{"formula": "Be2Zn3SSe4", "sg": "R3m, No. 160", "case": "at 2 GPa", "xc": "r²SCAN", "static permittivity": 8}
{"formula": "Ba2H3Cl", "sg": "P-3m1, No. 164", "xc": "GGA-PBEsol", "static permittivity": 11}
{"formula": "CsRbCdZn2O4", "sg": "Cm, No. 8", "xc": "r²SCAN", "static permittivity": 13}
{"formula": "CaCuF6", "sg": "P-1", "xc": "r2SCAN and HSE06", "static permittivity": 9}
{"formula": "NbP2Se6", "sg": "P1", "xc": "r2SCAN+rVV10 and HSE06", "static permittivity": 13}
{"formula": "SrLa2SnO6", "sg": "R-3, No. 148", "case": "-1.5% uniaxial deformation along [11-20]", "xc": "r²SCAN", "static permittivity": 20}
{"formula": "ordered Cd0.2Zn0.8S0.2Te0.8", "sg": "I-4, No. 82", "case": "lattice fixed to that of MgZn4STe4", "xc": "r²SCAN", "static permittivity": 11}
{"formula": "pyrochlore-type scandium pyrosilicate", "xc": "r2SCAN+D3(BJ)-ATM", "static permittivity": 22}
{"formula": "RuSi4P4", "sg": "P1, No. 1", "xc": "r²SCAN", "static permittivity": 16}
{"formula": "Cs2Al2Sb2O7", "sg": "P-3m1, No. 164", "xc": "r²SCAN", "static permittivity": 7}
{"formula": "Ga3GeCN3", "sg": "Pm, No. 6", "case": "at 3 GPa", "xc": "r²SCAN", "static permittivity": 10}
{"formula": "CsIn(HPO4)2", "sg": "P-1", "xc": "r²SCAN", "static permittivity": 7}
{"formula": "Be3MgSeTe3", "sg": "R3m, No. 160", "xc": "r²SCAN", "static permittivity": 9}
{"formula": "ordered Ba0.2Sr0.6Ca0.2Te", "sg": "Cm, No. 8", "xc": "GGA-PBEsol", "static permittivity": 12}
{"formula": "magnesite (magnesium carbonate)", "xc": "GGA-PBE", "static permittivity": 7, "experimental value": "static permittivity = 8.1 (291 K, at 200 kHz)"}
{"formula": "dilithium metasilicate", "sg": "Cmc2_1, No. 36", "xc": "HSE", "static permittivity": 6, "experimental value": "static permittivity = 6.7 (1 kHz to 10 MHz)"}